compound & symmetry & theory & remark & result \\
\hline
Li2V2Os2SnPb & P-4m2 & SOGGA & - & unit-cell volume (8 atoms) 118.3 Å³ \\
Li$_4$Cu$_3$Mn$_5$O$_{16}$ & C2/m, No. 12 & DFT-r2SCAN & - & unit cell volume 543.8 Å³; number of formula units Z 2 \\
CoMn$_3$ & P4/nmm, No. 129 & DFT-PBEsol & doubtful & conventional cell volume (Z = 2) 82.13 Å³ \\
Sb & Pm-3m, No. 221 & DFT (LDA) & - & unit cell volume 29.00 Å³; number of atoms in the cell 1; volume per atom 29.00 Å³ \\
CdZn$_2$S$_2$Te & P3m1, No. 156 & DFT-PBEsol & - & unit cell volume 143.6 Å³; number of atoms in the cell 6 \\
GaSb(BO$_3$)$_2$ & R-3, No. 148 & rev-vdW-DF2 & - & cell volume (hexagonal axes, Z = 3) 314.4 Å³ \\
NbRuCo$_2$ & P4/mmm, No. 123 & PET-OMat-S (machine-learned potential) & - & conventional cell volume 52.19 Å³; number of formula units Z 1; volume per atom 13.05 Å³ \\
Ba$_3$Sc$_2$Bi$_4$ & C2/m, No. 12 & DFT-PBEsol & - & cell volume V (Z = 2) 675.2 Å³ \\
NiAg$_2$Si & I-4m2, No. 119 & DFT-PBEsol & - & unit-cell volume (Z = 2) 112.6 Å³ \\
Ba$_3$Er$_2$O$_5$Te & P4/mmm, No. 123 & DFT-r2SCAN & - & conventional cell volume 227.7 Å³; number of formula units Z 1 \\
BaGeAs$_2$ & I-42d, No. 122 & MACE-MPA-0 (machine-learned potential) & - & conventional cell volume 462.5 Å³; number of atoms in the cell 16 \\
Ni2Al3In3 & P2/m & PET-OMat-S (machine-learned potential) & - & unit cell volume 144.6 Å³; number of formula units Z 1 \\
CaIn$_2$Se$_4$ & R-3m, No. 166 & HSE06+D3 & - & cell volume (hexagonal axes, 21 atoms) 588.8 Å³; volume per atom 28.04 Å³ \\
Ag & - & DFT-PBEsol & - & volume of the unit cell 66.65 Å³; number of atoms in the cell 4; volume per atom 16.66 Å³ \\
SrPt$_2$SbGe & P4/nmm, No. 129 & DFT-PBEsol & - & cell volume (Z = 2) 211.3 Å³; volume per atom 21.13 Å³ \\
Ag$_3$Mn$_3$VSe$_8$ & R-3m, No. 166 & DFT-r2SCAN & - & cell volume (hexagonal axes) 940.8 Å³; number of atoms in the cell 45; volume per atom 20.91 Å³ \\
BCl$_3$ & P6$_3$/m, No. 176 & r²SCAN+rVV10 & - & unit cell volume 198.4 Å³; number of formula units Z 2; volume per atom 24.80 Å³ \\
HgWO$_4$ & I4$_1$/a, No. 88 & vdW-DF-cx & - & unit cell volume (Z = 4) 308.9 Å³ \\
SrAl2ZrO6 & P4/mmm & rigid-ion Morse (force field) & - & volume of the unit cell (10 atoms) 101.7 Å³; volume per atom 10.17 Å³ \\
CoIrAgCu & Pmm2, No. 25 & DFT (LDA) & - & cell volume V (4 atoms) 51.60 Å³ \\
GdCuO$_3$ & R-3c, No. 167 & DFT-r2SCAN & - & cell volume (hexagonal axes, Z = 6) 325.2 Å³ \\
RhPd$_5$In$_2$ & Pbam, No. 55 & DFT-r2SCAN & - & unit-cell volume 253.4 Å³; number of formula units Z 2 \\
TaWMo & I4mm, No. 107 & SevenNet-0 (machine-learned potential) & - & cell volume (6 atoms) 100.1 Å³ \\
A15 V3Ga & Pm-3n & rSCAN & - & volume of the unit cell 107.9 Å³; number of atoms in the cell 8 \\